Calculated properties

AuCuIn2Te4 (I-42m); PET-OMAD-S+D3(BJ) (machine-learned potential); unit cell volume: 481.4 Å³; number of formula units Z: 2; volume per atom: 30.09 Å³
NdPd2As2 (I4/mmm); r2SCAN+rVV10; unit cell volume (10 atoms): 188.5 Å³; volume per atom: 18.85 Å³